First-principles data

formula; space group; method; result; experiment
Sc2O3; Pbca; GGA-PBEsol; "lowest Γ-point phonon frequency excluding acoustic modes (imaginary reported as negative) 85.44 cm^-1; ⟨ε∞⟩ 4.925; long-wavelength refractive index n∞ averaged over polarisation directions 2.219"; "Sc2O3 (Ia-3): electronic permittivity = 4 (square of refractive index); Sc2O3 (phase not stated): refractive index = 1.994 (at 589 nm, only one index listed)"
tetragonal Hf2Nb5Tc; P4/mmm; r²SCAN; "density ρ 10.41 g cm⁻³; cohesive energy 6.51 eV/atom; Fermi-level density of states 1.158 per eV per atom"; -